{"formula": "FeSi(100) with a TaIr3(100) overlayer", "xc": "r2SCAN+rVV10", "remark": "this method failed a lab check: work of separation", "work of separation [J/m²]": 5.17}
{"formula": "Li2Se(110) with a tetragonal GeO2(100) overlayer", "xc": "r2SCAN+rVV10", "work of separation [J/m²]": 1.15, "shortest distance across [Å]": 1.83, "interface dipole [eV]": 2.15}